Simulation summary

The (131) face of Ca5As4P4 (C2/m) (outermost layer P, subsurface As, from the bulk band edges) was studied in HSE06, where its surface ionization energy equals 4.68 eV.
Within HSE06, the (001) face of ordered Sr0.5Ca1.5Sn (Pmc2_1) (outermost layer Sr, subsurface Ca, from the bulk band edges) is found to have a surface ionization energy of 2.21 eV.
Within r²SCAN+U, the (101) face of K2MnF4 (dipotassium manganese tetrafluoride) (I4/mmm) (outermost layer a half-occupied layer of F, subsurface K, from the bulk band edges) is found to have a surface ionization energy of 4.43 eV.
The (110) face of LiBC4N4 (LiTCB) (P-43m) was studied in r2SCAN, where its surface ionization energy equals 9.59 eV.
Within HSE06, the (11-23) face of huntite-type lanthanum ferroborate (outermost layer 3 O, subsurface B, from the bulk band edges) is found to have a surface ionization energy of 7.48 eV.
The (001) face of sodium gadolinium oxide NaGdO2 (I4_1/amd) (outermost layer O, subsurface NaGd, from the bulk band edges) was studied in HSE06, where its surface ionization energy equals 5.27 eV.
The (113) face of Cu2MgSiSe2S2 (Fmm2) (outermost layer Cu, subsurface S, from the bulk band edges) was studied in r2SCAN, where its surface ionization energy equals 5.19 eV.
Within HSE06, the (120) surface of Ta4Rh5Sb5 (I-4) (ending in Ta4Rh5Sb5 over Ta4Rh5Sb5, from the bulk band edges) is found to have a surface ionization energy of 5.00 eV.
The (110) face of AgSiTeO6 (C2/c) (outermost layer Si, subsurface 2 O (out of TeO2), O, O, Te (out of TeO2) and Ag2O4, from the bulk band edges) was studied in HSE06, where its surface ionization energy equals 7.22 eV.
Within HSE06, the (11-20) surface of RbScGeCl6 (P312) (6.7 Å film) is found to have a surface ionization energy of 7.71 eV.
Within r²SCAN+U+rVV10, the (0001) face of rubidium vanadium bromide Rb3V2Br9 (P6_3/mmc) (outermost layer Rb, subsurface 3 Br, from the bulk band edges) is found to have a surface ionization energy of 6.00 eV.
The (11-20) face of MgCdInAsSe2 (R3m) was studied in r2SCAN, where its surface ionization energy equals 5.54 eV.
The (110) face of La2Sn2O7 (lanthanum stannate) (Fd-3m) was studied in r2SCAN, where its surface ionization energy equals 5.73 eV.
The (11-20) face of Fr2HCl (R-3m) (thickness t = 14.2 Å) was studied in HSEsol, where its surface ionization energy equals 4.06 eV.
The (01-12) face of barium manganese platinum oxide Ba3Mn2PtO9 (R-3m) (outermost layer a half-occupied layer of O, subsurface Ba, from the bulk band edges) was studied in HSE06, where its surface ionization energy equals 5.52 eV.
Within HSE06, the (010) face of La6BO6N3 (Cmcm) (outermost layer 2 O, subsurface LaN, from the bulk band edges) is found to have a surface ionization energy of 4.78 eV.
The (100) face of rubidium sodium sulfide RbNaS (P4/nmm) (outermost layer a half-occupied layer of RbNaS, subsurface RbNaS, from the bulk band edges) was studied in r²SCAN+rVV10, where its surface ionization energy equals 3.95 eV.
The (100) face of Ga2AlNP2 (I-4m2) (thickness t = 7.3 Å) was studied in SOGGA, where its surface ionization energy equals 5.06 eV.
The (101) face of SrMgSbF (P4/nmm) (outermost layer Sb, subsurface MgF, from the bulk band edges) was studied in r2SCAN, where its surface ionization energy equals 4.99 eV.
Within HSE06, the (010) face of calcium molybdenum oxide CaMoO3 (P2_1/c) (outermost layer 2 O, subsurface O, from the bulk band edges) is found to have a surface ionization energy of 4.04 eV.
The (110) face of Mg3BN3 (magnesium boronitride) (P4/mmm) (outermost layer Mg3BN3, subsurface Mg3BN3, from the bulk band edges) was studied in HSE06, where its surface ionization energy equals 3.90 eV.
The (001) face of ZnNiP4O12 (C2/c) (outermost layer O, subsurface O and O, from the bulk band edges) was studied in r²SCAN+U, where its surface ionization energy equals 9.37 eV.
The (100) face of radium copper oxide RaCu2O2 (I4_1/amd) was studied in r2SCAN, where its surface ionization energy equals 3.19 eV.
The (101) face of Ruddlesden-Popper K3Zn2F7 (outermost layer a half-occupied layer of F, subsurface ZnF, F and K, from the bulk band edges) was studied in HSE06, where its surface ionization energy equals 7.89 eV.